Computed values

rev-vdW-DF2 predicts that Na2 O3 Si1 in Cmc2$_{1}$, #36 has a unit cell volume (Z = 4) of 311.5 Å³.
r2SCAN meta-GGA gives Co4 Ni1 Pd1 in P-6m2, #187 a unit cell volume of 69.13 Å³, a number of formula units Z of 1 and a volume per atom of 11.52 Å³.
vdW-DF3-opt2 gives Ba8 S14 Se2 Ti1 Zr3 in Cmmm, #65 a unit cell volume (56 atoms) of 1516 Å³.
r2SCAN meta-GGA gives Au1 Sc1 in Cmcm, #63 a volume of the unit cell (Z = 4) of 159.7 Å³.